| Crystal | Space group | Method | Result |
|---|---|---|---|
| Sr2LaTaO6 | R-3 | CAM-B3LYP | cell volume (hexagonal axes, Z = 3) 459.9 Å³ |
| Nb2RhIrSn2 | Pm | r²SCAN | unit-cell volume (24 atoms) 473.0 Å³ |
| ZrSi5N8 | F-43m | SevenNet-0+D3(BJ) (machine-learned potential) | unit cell volume 518.3 Å³; number of atoms in the cell 56 |
| MgPb2SnSe4 | P2/m | vdW-DF3-opt1 | volume of the conventional unit cell 209.8 Å³; number of formula units Z 1 |